Computed values

According to HSE06, KAm2Cl6 in P-31m, No. 162 has a calculated gap of one spin of 6.94 eV.

At the HSE06 level, CaPd3Rh4O12 in Im-3, No. 204 shows a calculated gap of one spin of 2.14 eV.

According to HSE06, MgNi2O4 in Cm, No. 8 has a calculated gap of one spin of 2.22 eV.

At the HSE06 level, CaMnFeP2 in I-4m2, No. 119 shows a calculated gap of one spin of 0.58 eV.

At the HSE06 level, Sr(BF4)3 in P63/m, No. 176 shows a calculated gap of one spin of 11.13 eV.

At the HSE06 level, K3Na2ZnF9 in P-3m1, No. 164 shows a calculated gap of one spin of 9.17 eV.

According to HSE06, Na2Mn2USe6 in C2/m, No. 12 has a calculated gap of one spin of 2.94 eV.

According to HSE06, Tl2Cu3AcF12 in R-3m, No. 166 has a calculated gap of one spin of 6.19 eV.

At the HSE06 level, AgCu7F12 in Im-3, No. 204 shows a calculated gap of one spin of 2.31 eV.

According to HSE06, Fe5Co6Ge in Immm, No. 71 has a calculated gap of one spin of 0.65 eV.

At the HSE06 level, Pu3Br3F5 in P-62m shows a calculated gap of one spin of 5.44 eV.

According to HSE06, RbK2(CO3)2 in R-3m, No. 166 has a calculated gap of one spin of 6.02 eV.

According to HSE06, ZnPtSbO6 in P-31c, No. 163 has a calculated gap of one spin of 4.13 eV.

According to HSE06, AgCuRhO4 in Imma, No. 74 has a calculated gap of one spin of 2.88 eV.

At the HSE06 level, LiBa5Nb4O15 in R-3m, No. 166 shows a calculated gap of one spin of 4.04 eV.

At the HSE06 level, Ag7RhF12 in R-3 shows a calculated gap of one spin of 2.96 eV.